{"formula": "Sr3Ca5Mn8O24", "sg": "Pm, #6", "case": "(14-1) slab", "xc": "r2SCAN", "γ_surf [J/m^2]": 1.31}
{"formula": "Mg2MoCo5B2", "sg": "P4/mbm, #127", "xc": "r2SCAN", "spontaneous magnetization [T]": 0.020, "degree of spin polarisation at the Fermi energy [%]": 10}
{"formula": "YC", "sg": "C2/m, #12", "xc": "r²SCAN+rVV10", "C46 [GPa]": 6.3}
{"formula": "Au2InGaTe4", "sg": "I-4, #82", "xc": "r²SCAN+rVV10", "Te 5p contribution to N(EF) in states per eV per Te atom": 0.004}